{"compound": "ordered TiSi₀.₇₅Ge₀.₂₅", "space_group": "No. 65", "method": "PET-OMat-S (machine-learned potential)", "unit-cell volume (16 atoms) [Å³]": 240.9, "volume per atom [Å³]": 15.05}
{"compound": "In2Ga2PSb3", "space_group": "P3m1", "method": "PET-OMAD-S (machine-learned potential)", "unit-cell volume [Å³]": 234.2, "number of formula units Z": 1, "volume per atom [Å³]": 29.28}
{"compound": "PtGeSi", "space_group": "No. 216", "method": "TM", "unit-cell volume (12 atoms) [Å³]": 198.2}
{"compound": "CsK2Sb", "space_group": "Fm-3m", "method": "DFT (LDA)", "unit-cell volume [Å³]": 579.1, "number of atoms in the cell": 16}
{"compound": "fcc copper", "method": "DFT (PBE)", "unit-cell volume [Å³]": 48.33, "number of atoms in the cell": 4}
{"compound": "Y₂SnS₄", "space_group": "No. 227", "method": "r2SCAN+rVV10", "unit-cell volume (Z = 8) [Å³]": 1520, "volume per atom [Å³]": 27.15}
{"compound": "Ag₃SbTe₃", "space_group": "No. 148", "method": "r2SCAN+rVV10", "unit-cell volume (hexagonal axes) [Å³]": 1141, "number of atoms in the cell": 42}
{"compound": "GePSe", "space_group": "No. 5", "method": "r2SCAN+rVV10", "unit-cell volume [Å³]": 602.4, "number of formula units Z": 8, "volume per atom [Å³]": 25.10}
{"compound": "MgSc₃Mn₂", "space_group": "No. 123", "method": "hybrid DFT (HSE06)", "remark": "doubtful: it relaxed to a cell whose proportions differ from the given one's by over 8%", "unit-cell volume [Å³]": 130.1, "number of formula units Z": 1, "volume per atom [Å³]": 21.68}
{"compound": "Na2Li2ZrS3O", "space_group": "Cm", "method": "DFT (PBEsol)", "unit-cell volume [Å³]": 315.1, "number of atoms in the cell": 18}
{"compound": "SnGeS2", "space_group": "P4/mmm", "method": "PET-MAD-S 1.6 (machine-learned potential)", "unit-cell volume [Å³]": 89.80, "number of atoms in the cell": 4}
{"compound": "β-alumina-type CuAl₁₁O₁₇", "method": "DFT (r2SCAN)", "unit-cell volume (Z = 2) [Å³]": 601.5}
{"compound": "ordered Hf₀.₂₅Ti₀.₇₅WAs₂", "space_group": "No. 8", "method": "DFT (r2SCAN)", "unit-cell volume (32 atoms) [Å³]": 545.5}
{"compound": "IrSiP", "space_group": "No. 31", "method": "DFT (r2SCAN)", "unit-cell volume (6 atoms) [Å³]": 90.96}
{"compound": "Bi₂₅O₃₈", "space_group": "No. 1", "method": "DFT (r2SCAN)", "unit-cell volume [Å³]": 1099, "number of formula units Z": 1}
{"compound": "Co₄Fe₃Ni", "space_group": "No. 115", "method": "DFT (r2SCAN)", "unit-cell volume (8 atoms) [Å³]": 89.43, "volume per atom [Å³]": 11.18}
{"compound": "CoAl2", "space_group": "Fm-3m", "method": "DFT (r2SCAN)", "unit-cell volume [Å³]": 176.3, "number of formula units Z": 4}
{"compound": "HfZr₂NbS₈", "space_group": "No. 139", "method": "DFT (PBEsol)", "unit-cell volume [Å³]": 459.0, "number of atoms in the cell": 24}
{"compound": "cadmium(II) telluride (CdTe)", "space_group": "No. 139", "method": "PET-MAD-S 1.6 (machine-learned potential)", "unit-cell volume [Å³]": 112.9, "number of formula units Z": 2, "volume per atom [Å³]": 28.22}
{"compound": "ZrTa₂MoB₄", "space_group": "No. 25", "method": "DFT (r2SCAN)", "unit-cell volume [Å³]": 92.01, "number of formula units Z": 1}
{"compound": "GePb₅C₅Sn", "space_group": "No. 25", "method": "DFT (r2SCAN)", "unit-cell volume [Å³]": 242.7, "number of formula units Z": 1}
{"compound": "KTiS₂", "space_group": "No. 166", "method": "PET-MAD-S 1.6 (machine-learned potential)", "unit-cell volume (hexagonal axes) [Å³]": 245.1, "number of formula units Z": 3, "volume per atom [Å³]": 20.42}
{"compound": "RhIn2", "space_group": "Fmmm", "method": "DFT (r2SCAN)", "unit-cell volume (24 atoms) [Å³]": 506.7, "volume per atom [Å³]": 21.11}
{"compound": "ordered Sn₀.₆₂₅Si₀.₃₇₅", "space_group": "No. 215", "method": "DFT (r2SCAN)", "unit-cell volume [Å³]": 233.1, "number of atoms in the cell": 8}